VCoSi (space group F-43m)
functional: DFT (r2SCAN)
electron occupation of the 3d subshell per vanadium atom: 3.9
occupied V 3d band center relative to the valence band maximum: -1.60 eV
electron occupation of the 3d subshell per cobalt atom: 7.9
occupied Co 3d band center relative to the valence band maximum: -1.96 eV
electron occupation of the 3p subshell per silicon atom: 3.2
occupied Si 3p band center relative to the valence band maximum: -2.93 eV

ML HfS2/Os(0001)
functional: r2SCAN+rVV10
unrelaxed interfacial cleavage energy: 1.360 J/m2
monolayer–substrate separation: 2.28 angstrom
WF of the contact: 5.459 eV
vacuum level (VL) shift due to the added sheet: -0.333 eV